When cubic Ge3Sb4O12 (I-43d) (evaluated at temperature T = 600 K) is calculated with r2SCAN, the 50% quantile of the κ_L-weighted phonon frequency distribution for a 100 nm grain size is 37 cm-1 and the 90% quantile of the κ_L-weighted phonon frequency distribution for a 100 nm grain size is 139 cm-1.

When tetragonal Sn2CrO6 (P42/mnm) is calculated with r2SCAN, the strong optical absorption onset E_onset at 10 μm⁻¹ is 1.496 eV, the real refractive index (589 nm) is 1.989, the real refractive index (193 nm) is 1.958 and the extinction coefficient at 193 nm is 1.164.

We ran PBEsol on tetragonal Ag5CuPt2 (I4/mmm) and found that its ΔE_f is 0.03 eV per atom.

We ran r2SCAN+SOC on conduction-band electrons in monoclinic V2SnSrO8 (C2/c) and found that its Seebeck coefficient at 600 K and a carrier concentration of 1e+18 cm⁻³ is -772 μV/K, its Seebeck coefficient at 600 K and a carrier concentration of 1e+19 cm⁻³ is -573 μV/K, its Seebeck coefficient at 600 K and a carrier concentration of 1e+20 cm⁻³ is -375 μV/K and its Seebeck coefficient at 600 K and a carrier concentration of 1e+21 cm⁻³ is -176 μV/K.